Calculated properties

compound; space group; case; functional; net magnetic moment [μB/atom]
strontium yttrium fluoride Sr2YF7; P-1; -; r²SCAN; 0.0
Mn2Zn6Al; Fmmm; -; r²SCAN; 0.0
lanthanum indium oxide La2InO2; I4/mmm; -; r²SCAN; 0.0
Hf5Al2C3; R-3m; -; r2SCAN+rVV10; 0.0
rubidium yttrium plutonium selenide Rb3Y2PuSe6; C2/m; -; r2SCAN+rVV10; 0.4
Pd4Cu3Al9; P-3m1; -; r²SCAN; 0.0
gadolinium(III) hydride; P6_3/mmc; +2% biaxial strain in (0001), no Poisson relaxation; PBEsol+SOC; 1.7
WFe2Ni intermetallic; P4/mmm; at 2.5 GPa; GGA-PBEsol; 0.4